First-principles data

| Formula | Space group | System | Method | Result | observed |
|---|---|---|---|---|---|
| C8H11Br3Ti | P-1 | - | r2SCAN+rVV10 shifted to the HSE06 gap | direct absorption onset at α = 1 μm⁻¹ 3.32 eV; calculated optical absorption onset relative to Eg 0.02 eV; direct absorption onset at α = 10 μm⁻¹ 3.49 eV; α at 589 nm (direct transitions only) 0.00 per μm; photovoltaic efficiency limit of a 0.5 μm film from direct optical transitions 2.1 % | - |
| YAgHfS4 | Imma | - | DFT (r2SCAN) | 11 component of the elastic stiffness tensor in Voigt notation 110 GPa; 12 component of the elastic stiffness tensor in Voigt notation 40.4 GPa; 13 component of the elastic stiffness tensor in Voigt notation 50.6 GPa; 22 component of the elastic stiffness tensor in Voigt notation 103 GPa; 23 component of the elastic stiffness tensor in Voigt notation 60.7 GPa; 33 component of the elastic stiffness tensor in Voigt notation 91.0 GPa | - |
| tetragonal Ba4Mg3Au | P4/mmm | - | DFT (r2SCAN) | rigidity modulus 10.9 GPa; Young's modulus of elasticity 27.7 GPa; Poisson's ratio σ 0.27; volumetric mass density 4.37 g cm⁻³; B 20.0 GPa; universal anisotropy index A^U 0.62 | - |
| orthorhombic ZnInGaO4 | Cmcm | H_i, under the most favorable growth conditions for the defect | r2SCAN with HSE06 band edges | formation energy ΔEf with the Fermi level at the center of the bandgap -0.73 eV | - |
| orthorhombic ZrMn2SiC | Cmcm | - | DFT (r2SCAN) | volume 12.8 Å³/atom | - |
| cubic Cs3BiO3 | P213 | - | r2SCAN+rVV10 | vib. free energy (50 K) 31 meV atom⁻¹; vib. free energy (100 K) 24 meV atom⁻¹; vib. free energy (200 K) -3 meV atom⁻¹; vib. free energy (298 K) -40 meV atom⁻¹; vib. free energy (600 K) -195 meV atom⁻¹; vib. free energy (1000 K) -459 meV atom⁻¹ | - |
| orthorhombic Er3Cu4Si4 | Immm | - | DFT (r2SCAN) | Er 5d partial density of states at the Fermi level per eV per Er atom 0.33; Cu 3d partial density of states at the Fermi level per eV per Cu atom 0.084; Si 3p partial density of states at the Fermi level per eV per Si atom 0.16 | - |
| V3AuN | Pm-3m | - | DFT (r2SCAN) | unscreened Drude plasma frequency ħω_p 3.00 eV; lowest plasmon energy 11.91 eV; solar absorptance of an opaque sample 45 %; daylight transmittance of a 10 nm film 18 %; ⟨ε2^inter⟩ (800–2500 nm) 30 | - |
| monoclinic FeTaTe4 | C2/m | - | r2SCAN+rVV10 | volume 25.6 Å³/atom | - |
| EuBr2 | Pnnm | - | DFT (r2SCAN) | volumetric mass density 4.63 g cm⁻³; energy relative to competing phases 33 meV atom⁻¹; cohesive energy 3.91 eV/atom | EuBr2 (P4/n): density 5.44 g/cm³ |
| cubic CaIn2O4 | Fd-3m | - | DFT (r2SCAN) | rigidity modulus 41.1 GPa; Young's modulus of elasticity 112 GPa; Poisson's ratio σ 0.36; volumetric mass density 5.55 g cm⁻³; B 137 GPa; universal anisotropy index A^U 1.3 | - |
| rhombohedral CaBi2NbO6 | R3 | - | MS2 | R(589 nm) 15.42 %; refractive index at 589 nm 2.174; extinction coefficient κ (λ = 589 nm) 0.455; refractive index at 193 nm 1.846; extinction coefficient κ (λ = 193 nm) 1.778 | - |